compound; symmetry; functional; first-step gravimetric O₂ capacity [%]
zinc tungsten sulfide ZnWS₄; I-4, #82; r²SCAN+rVV10; 12.7